| Crystal | Symmetry | Functional | Remark | Result |
|---|---|---|---|---|
| CaScAlSiO$_6$ | C2 | r²SCAN | - | stiffness matrix element C$_{11}$ 203 GPa; stiffness matrix element C$_{12}$ 87.6 GPa; stiffness matrix element C$_{13}$ 68.3 GPa; stiffness matrix element C$_{22}$ 188 GPa; stiffness matrix element C$_{23}$ 68.3 GPa; stiffness matrix element C$_{33}$ 276 GPa |
| SnIrTe | P2$_1$ | r²SCAN | - | stiffness matrix element C$_{44}$ 70.7 GPa; stiffness matrix element C$_{55}$ 60.2 GPa; stiffness matrix element C$_{66}$ 87.8 GPa; stiffness matrix element C$_{15}$ 7.2 GPa; stiffness matrix element C$_{25}$ -16.6 GPa; stiffness matrix element C$_{35}$ -18.2 GPa |
| Se$_3$S$_2$ | Cc | r²SCAN+rVV10 | - | stiffness matrix element C$_{44}$ 2.7 GPa; stiffness matrix element C$_{55}$ 2.9 GPa; stiffness matrix element C$_{66}$ 3.9 GPa; stiffness matrix element C$_{15}$ 0.3 GPa; stiffness matrix element C$_{25}$ 1.6 GPa; stiffness matrix element C$_{35}$ 0.0 GPa |
| ZrRuSb | F-43m | r²SCAN | - | stiffness matrix element C$_{11}$ 230 GPa; stiffness matrix element C$_{12}$ 107 GPa; stiffness matrix element C$_{44}$ 42.7 GPa |
| Sm$_2$Cr$_2$Fe$_{15}$ | R$\bar{3}$m | r²SCAN | - | stiffness matrix element C$_{11}$ 218 GPa; stiffness matrix element C$_{12}$ 73.4 GPa; stiffness matrix element C$_{13}$ 101 GPa; stiffness matrix element C$_{33}$ 221 GPa; stiffness matrix element C$_{44}$ 73.1 GPa; stiffness matrix element C$_{14}$ -1.4 GPa |
| NbSbF$_{10}$ | P$\bar{1}$ | r²SCAN+rVV10 | - | stiffness matrix element C$_{11}$ 31.4 GPa; stiffness matrix element C$_{12}$ 9.2 GPa; stiffness matrix element C$_{13}$ 10.0 GPa; stiffness matrix element C$_{22}$ 24.4 GPa; stiffness matrix element C$_{23}$ 9.1 GPa; stiffness matrix element C$_{33}$ 25.5 GPa |
| Sc$_6$SbAs$_5$ | C2/m | r²SCAN | - | stiffness matrix element C$_{46}$ 17.2 GPa |
| NiCuZn$_4$ | C2/m | r²SCAN | - | stiffness matrix element C$_{11}$ 176 GPa; stiffness matrix element C$_{12}$ 117 GPa; stiffness matrix element C$_{13}$ 83.8 GPa; stiffness matrix element C$_{22}$ 143 GPa; stiffness matrix element C$_{23}$ 133 GPa; stiffness matrix element C$_{33}$ 175 GPa |
| LaSb3Te6 | P21/m | r²SCAN+rVV10 | - | stiffness matrix element C$_{44}$ 8.6 GPa; stiffness matrix element C$_{55}$ 7.5 GPa; stiffness matrix element C$_{66}$ 22.1 GPa; stiffness matrix element C$_{15}$ 1.8 GPa; stiffness matrix element C$_{25}$ 3.4 GPa; stiffness matrix element C$_{35}$ -1.6 GPa |
| Ca$_6$Al$_3$Si$_8$N$_{18}$ | P1 | r²SCAN | - | stiffness matrix element C$_{11}$ 276 GPa; stiffness matrix element C$_{12}$ 131 GPa; stiffness matrix element C$_{13}$ 96.2 GPa; stiffness matrix element C$_{22}$ 269 GPa; stiffness matrix element C$_{23}$ 88.7 GPa; stiffness matrix element C$_{33}$ 301 GPa |
| La$_4$RhGa$_3$ | Pmm2 | r²SCAN | - | stiffness matrix element C$_{11}$ 72.6 GPa; stiffness matrix element C$_{12}$ 41.1 GPa; stiffness matrix element C$_{13}$ 47.8 GPa; stiffness matrix element C$_{22}$ 81.0 GPa; stiffness matrix element C$_{23}$ 45.7 GPa; stiffness matrix element C$_{33}$ 86.5 GPa |
| MgPtAsO6 | P-31c, No. 163 | r²SCAN | - | stiffness matrix element C$_{11}$ 338 GPa; stiffness matrix element C$_{12}$ 148 GPa; stiffness matrix element C$_{13}$ 78.3 GPa; stiffness matrix element C$_{33}$ 162 GPa; stiffness matrix element C$_{44}$ 65.9 GPa; stiffness matrix element C$_{15}$ -9.2 GPa |
| C6H4Cl2CoN2 | Pnma | r²SCAN+rVV10 | elastically unstable | stiffness matrix element C$_{11}$ 24.8 GPa; stiffness matrix element C$_{12}$ 6.6 GPa; stiffness matrix element C$_{13}$ 4.2 GPa; stiffness matrix element C$_{22}$ 37.1 GPa; stiffness matrix element C$_{23}$ 3.3 GPa; stiffness matrix element C$_{33}$ 16.8 GPa |
| PrGeSi | Imma | r²SCAN | - | stiffness matrix element C$_{44}$ 9.9 GPa; stiffness matrix element C$_{55}$ 18.1 GPa; stiffness matrix element C$_{66}$ 52.9 GPa |
| Fe$_3$F$_8$·2H$_2$O | P$\bar{1}$ | r²SCAN+U | - | stiffness matrix element C$_{11}$ 79.1 GPa; stiffness matrix element C$_{12}$ 31.4 GPa; stiffness matrix element C$_{13}$ 31.3 GPa; stiffness matrix element C$_{22}$ 81.2 GPa; stiffness matrix element C$_{23}$ 32.8 GPa; stiffness matrix element C$_{33}$ 112 GPa |
| ZnFeF5 | P21/c | r²SCAN+U | - | stiffness matrix element C$_{44}$ 21.0 GPa; stiffness matrix element C$_{55}$ 28.1 GPa; stiffness matrix element C$_{66}$ 36.4 GPa; stiffness matrix element C$_{15}$ -8.6 GPa; stiffness matrix element C$_{25}$ 0.9 GPa; stiffness matrix element C$_{35}$ -21.5 GPa |
| TlLuGeS$_3$ | P2$_1$/m | r²SCAN+rVV10 | - | stiffness matrix element C$_{46}$ 8.0 GPa |
| Cs$_3$Cu$_{20}$Te$_{13}$ | Fm$\bar{3}$ | r²SCAN | - | stiffness matrix element C$_{11}$ 68.2 GPa; stiffness matrix element C$_{12}$ 46.9 GPa; stiffness matrix element C$_{44}$ 25.2 GPa |
| C$_{24}$H$_{27}$NO$_6$ | P1 | r²SCAN+rVV10 | - | stiffness matrix element C$_{24}$ -2.0 GPa; stiffness matrix element C$_{25}$ -0.5 GPa; stiffness matrix element C$_{26}$ -1.1 GPa; stiffness matrix element C$_{34}$ -4.8 GPa; stiffness matrix element C$_{35}$ 1.4 GPa; stiffness matrix element C$_{36}$ -3.7 GPa |
| Ta$_4$Co$_5$Sb$_5$ | I$\bar{4}$ | r²SCAN | - | stiffness matrix element C$_{11}$ 278 GPa; stiffness matrix element C$_{12}$ 100 GPa; stiffness matrix element C$_{13}$ 96.5 GPa; stiffness matrix element C$_{33}$ 296 GPa; stiffness matrix element C$_{44}$ 86.0 GPa; stiffness matrix element C$_{66}$ 84.6 GPa |
| Ni$_3$Pt$_4$Al | I4/mmm | r²SCAN | - | stiffness matrix element C$_{11}$ 322 GPa; stiffness matrix element C$_{12}$ 173 GPa; stiffness matrix element C$_{13}$ 184 GPa; stiffness matrix element C$_{33}$ 277 GPa; stiffness matrix element C$_{44}$ 119 GPa; stiffness matrix element C$_{66}$ 123 GPa |
| NbFe$_2$ | Fd$\bar{3}$m | r²SCAN | - | stiffness matrix element C$_{11}$ 281 GPa; stiffness matrix element C$_{12}$ 127 GPa; stiffness matrix element C$_{44}$ 100 GPa |
| Lu2Ni3B6 | Cmmm | r²SCAN | - | stiffness matrix element C$_{11}$ 378 GPa; stiffness matrix element C$_{12}$ 124 GPa; stiffness matrix element C$_{13}$ 110 GPa; stiffness matrix element C$_{22}$ 443 GPa; stiffness matrix element C$_{23}$ 93.7 GPa; stiffness matrix element C$_{33}$ 373 GPa |
| LaScTe$_3$ | Pnma | r²SCAN+rVV10 | - | stiffness matrix element C$_{44}$ 17.2 GPa; stiffness matrix element C$_{55}$ 32.1 GPa; stiffness matrix element C$_{66}$ 33.4 GPa |
| SrMg$_2$InGe | I4mm | r²SCAN | - | stiffness matrix element C$_{11}$ 82.4 GPa; stiffness matrix element C$_{12}$ 24.7 GPa; stiffness matrix element C$_{13}$ 24.5 GPa; stiffness matrix element C$_{33}$ 92.9 GPa; stiffness matrix element C$_{44}$ 40.6 GPa; stiffness matrix element C$_{66}$ 31.2 GPa |
| SrGeO3 | P21/c | r²SCAN | - | stiffness matrix element C$_{46}$ -0.7 GPa |
| HgC$_4$N$_2$H$_4$Br$_2$ | C2/m | r²SCAN+rVV10 | - | stiffness matrix element C$_{46}$ -2.2 GPa |
| C$_{12}$H$_6$MnN$_2$O$_4$ | C2/c | r²SCAN+rVV10 | - | stiffness matrix element C$_{46}$ 0.2 GPa |
| SrTiN$_2$ | P4/nmm | r²SCAN | - | stiffness matrix element C$_{11}$ 196 GPa; stiffness matrix element C$_{12}$ 162 GPa; stiffness matrix element C$_{13}$ 71.8 GPa; stiffness matrix element C$_{33}$ 194 GPa; stiffness matrix element C$_{44}$ 58.0 GPa; stiffness matrix element C$_{66}$ 135 GPa |
| Ba$_2$RuN$_2$ | I4/mmm | r²SCAN | - | stiffness matrix element C$_{11}$ 97.3 GPa; stiffness matrix element C$_{12}$ 41.9 GPa; stiffness matrix element C$_{13}$ 40.0 GPa; stiffness matrix element C$_{33}$ 114 GPa; stiffness matrix element C$_{44}$ 17.0 GPa; stiffness matrix element C$_{66}$ 41.0 GPa |
| Ni4Au2Sn7 | C2/m | r²SCAN | - | stiffness matrix element C$_{46}$ 0.7 GPa |
| Sr$_2$CuAsP | Pmmn | r²SCAN+rVV10 | - | stiffness matrix element C$_{44}$ 34.2 GPa; stiffness matrix element C$_{55}$ 10.1 GPa; stiffness matrix element C$_{66}$ 29.0 GPa |